[r²SCAN + spin-orbit coupling] ZrCoNi2 [P4/mmm]: orbital moments (spins along c, Zr) = -0.005 μB, orbital moments (spins along c, Co) = 0.036 μB, orbital moments (spins along c, Ni) = 0.014 μB, orbital moments (spins along a, Zr) = -0.003 μB, orbital moments (spins along a, Co) = 0.039 μB, orbital moments (spins along a, Ni) = 0.010 μB
[HSE06 + spin-orbit coupling] AgCuIn2Te2Se2 [C2]: undoped Seebeck coefficient with scattering by density of states (600 K) = -547 μV/K, undoped Seebeck coefficient with scattering by density of states (900 K) = -361 μV/K